Simulation summary

Q: What does r2SCAN give for Au₂Mg₉Ba (space group I4₁/amd, no. 141)?
A: The interband ε2 (0.5 eV) is 97, the interband ε2 (0.75 eV) is 70, the interband ε2 (1 eV) is 53, the interband ε2 (1.25 eV) is 40, the interband ε2 (1.5 eV) is 31 and the interband ε2 (2 eV) is 17.